MgHg4STe4 (I-4m2), +0.75% biaxial strain in the (001) plane by DFT (r2SCAN) => lowest optical phonon at the zone centre (negative if imaginary) 11.06 cm⁻¹